DFT results

| formula | symmetry | system | method | remark | result |
|---|---|---|---|---|---|
| monoclinic ZrO2 | P21/c | Sr on Zr's site next to Ti on Zr's site | DFT (r2SCAN) | - | transition level above valence band (-2/-3) 3.92 eV |
| majindeite (Mo$_{3}$Mg$_{2}$O$_{8}$) | - | Mo-on-Mg antisite defect, 2b position, fractional coordinates 1/3, 2/3, 0.44 | hybrid DFT (HSE06) | further charges may be stable | transition level above valence band (+3/+2) 0.07 eV; transition level below conduction band (+3/+2) 2.91 eV; transition level above valence band (+2/+1) 0.91 eV; transition level below conduction band (+2/+1) 2.08 eV; transition level above valence band (+1/0) 2.53 eV; transition level below conduction band (+1/0) 0.45 eV |